First-principles data

Task: estimate the PBEsol+D3 result for Ga2SeS [P63mc].
Answer: cell volume 179.1 Å³ and number of formula units Z 2

Q: What does mBEEF give for Cs2BiF6 [P-3m1]?
A: The conventional cell volume is 191.8 Å³, the number of atoms in the cell is 9 and the volume per atom is 21.32 Å³.

Q: What does MACE-MPA-0 (machine-learned potential) give for HfZrTi2O8 [C222]?
A: The cell volume is 317.1 Å³ and the number of formula units Z is 2.

Q: What does DFT-PBEsol give for MgSn3N4 [Pm-3m]?
A: The unit-cell volume is 101.5 Å³ and the number of formula units Z is 1.

Task: estimate the DFT (r2SCAN) result for Pt7Cu [Fm-3m].
Answer: unit cell volume (32 atoms) 475.7 Å³

Q: What does DFT-PBEsol give for InAl3As2Sb2 [R3m]?
A: The volume of the unit cell (hexagonal axes) is 654.7 Å³ and the number of atoms in the cell is 24.

Task: estimate the DFT (r2SCAN) result for Zr2WV3 [R-3m].
Answer: cell volume V (hexagonal axes) 305.5 Å³ and number of formula units Z 3

Q: What does DFT-PBEsol give for SrNiH6 [R-3m]?
A: The unit cell volume (hexagonal axes, 24 atoms) is 214.7 Å³.

Q: What does DFT (r2SCAN) give for Sr2MgZn2 [C2/c]?
A: The volume of the unit cell (20 atoms) is 580.8 Å³ and the volume per atom is 29.04 Å³.

Q: What does DFT-PBEsol give for Al2CoCu [P4/mmm]?
A: The volume of the conventional unit cell is 48.22 Å³ and the number of formula units Z is 1.

Task: estimate the hybrid DFT (HSE06) result for alpha-quartz germanium(IV) oxide [P3_221].
Answer: unit cell volume (9 atoms) 126.7 Å³ and volume per atom 14.08 Å³

Task: estimate the revPBE result for MgLa2TiO6 [R-3].
Answer: volume of the conventional unit cell (hexagonal axes, Z = 3) 381.7 Å³ and volume per atom 12.72 Å³

Task: estimate the DFT (r2SCAN) result for MgGa6SiO12 [R-3].
Answer: cell volume V (hexagonal axes) 581.4 Å³ and number of atoms in the cell 60

Q: What does r2SCANh give for Lu3Hf4Nb3O20 [P-1]?
A: The cell volume V is 701.4 Å³ and the number of formula units Z is 2.

Q: What does hybrid DFT (HSE06) give for Sr2ZnSb2 [Ibam]?
A: The volume of the conventional unit cell (Z = 4) is 641.3 Å³.

Q: What does DFT (r2SCAN) give for Y3InH4 [P4/mmm]?
A: The conventional cell volume is 122.7 Å³ and the number of formula units Z is 1.

Task: estimate the r2SCAN+SOC result for TiNbWAl [F-43m].
Answer: cell volume (16 atoms) 262.6 Å³

Q: What does MACE-MPA-0+D3(BJ) (machine-learned potential) give for gallium(II) oxide [I4/mmm]?
A: The unit cell volume is 108.4 Å³ and the number of atoms in the cell is 8.

Task: estimate the DFT (r2SCAN) result for Ti2Ga2Al3Ge [C222].
Answer: volume of the conventional unit cell (Z = 2) 247.4 Å³

Q: What does DFT (r2SCAN) give for CaCu2Al [R-3m]?
A: The volume of the unit cell (hexagonal axes, 12 atoms) is 230.5 Å³.

Q: What does PET-OMat-S (machine-learned potential) give for gallium sesquioxide [C2/m]?
A: The cell volume is 345.8 Å³ and the number of atoms in the cell is 30.

Task: estimate the DFT (r2SCAN) result for Ca6AlFeO2 [Fm-3m].
Answer: cell volume V (40 atoms) 896.3 Å³

Q: What does r2SCAN+rVV10 give for KGaGe [P63/mmc]?
A: The unit-cell volume is 164.2 Å³ and the number of atoms in the cell is 6.

Task: estimate the r2SCANh result for Li5Ni3O8 [Cm].
Answer: unit-cell volume 500.5 Å³ and number of atoms in the cell 64